Simulation summary

We ran r2SCAN+rVV10 on non-crystalline SiN:H (60 at.% Si, 21 at.% N and 19 at.% H, density 2.172 g/cm³) (remark: a learned potential made the glass) and found that its elastic modulus is 100.015 GPa, its mean coordination is 3.708, its average bond length is 2.103 Å, its energy of formation from the elements is -0.224 eV per atom and its hydrostatic pressure P is -0.967 GPa. When non-crystalline SiCO (atomic ratio Si:C:O = 14:76:10, density 2.637 g/cm³) is calculated with r2SCAN+rVV10 (remark: a learned potential made the glass), the elastic modulus is 281.180 GPa, the mean coordination is 3.215, the average bond length is 1.570 Å, the energy of formation from the elements is 0.019 eV per atom and the hydrostatic pressure P is 2.473 GPa.